DFT results

HfSnCl6 (P-31c, trigonal) / HSE06 / calculated layer band gap 4.34 eV
Pb(AsF6)2 (P-4m2, tetragonal) / r2SCAN+rVV10 / calculated layer band gap 6.37 eV / calculated layer least direct gap 6.78 eV / calculated layer band gap with spin-orbit coupling 5.75 eV
palladium(IV) oxide (R-3m, rhombohedral) / HSE06 / calculated layer band gap 3.17 eV
Mg3VCl8 (R-3m, rhombohedral) / HSE06 / calculated layer band gap 4.65 eV
TiTeSe4 (C2/m, monoclinic) / HSE06 / calculated layer band gap 0.69 eV
PaHS2 (R3m, rhombohedral) / r2SCAN+rVV10 / calculated layer band gap 1.86 eV / calculated layer least direct gap 2.00 eV / calculated layer band gap with spin-orbit coupling 1.69 eV
HfSnTe4 (Cmc21) / r2SCAN+rVV10 / calculated layer band gap 0.91 eV / calculated layer least direct gap 0.98 eV / calculated layer band gap with spin-orbit coupling 0.77 eV
molybdenum dioxydibromide (Cc, monoclinic) / r2SCAN+rVV10 / calculated layer band gap 1.59 eV / calculated layer least direct gap 1.67 eV